Calculated properties

HSE06 hybrid DFT run on cubic V-Co-Rh compound V6CoRh (Pm-3, cubic) finished: average volume per atom = 12.6 Å^3/atom
MACE-MPA-0 (machine-learned potential) run on rhombohedral perovskite AlBiO3 finished: average volume per atom = 11.6 Å^3/atom